DFT results

Formula & Space group & Method & Remark & Net moment per formula unit [μB] \\
\hline
GdPtBi & F-43m & PBEsol & other calculations of this phase find no net moment & 7.00 \\
PdBi3 & P2/c & r2SCAN & - & 0.00 \\
CsPt5Ga8 & P4/mmm & r2SCAN & - & 0.00 \\
Cu$_{2}$InF$_{6}$ & Pnnm & r2SCAN & - & 1.00 \\
MgFe2B2 & I4/mmm & LDA (VWN) & not the ground state & 2.11 \\
Sc$_{2}$ZnIn & Fm$\bar{3}$m & r2SCAN & the magnetic order is undecided & 0.15 \\
Fe$_{2}$Pd$_{7}$ & Fmmm & PBEsol & - & 8.59 \\
Zr$_{3}$GaC$_{2}$ & P6$_{3}$/mmc & r2SCAN & - & 0.00 \\
delafossite CuFeO$_{2}$ & - & RPBE & in its own antiferromagnetic order & 0.00 \\
Lu2Zr3O9 & P-1 & r2SCAN & - & 0.00 \\
MoRhNi & P6$_{3}$/mmc & PBEsol & another spin order may be lower & 0.61 \\
CaMn$_{2}$As$_{2}$ & P$\bar{3}$m1 & SCAN & not the ground state & 9.79 \\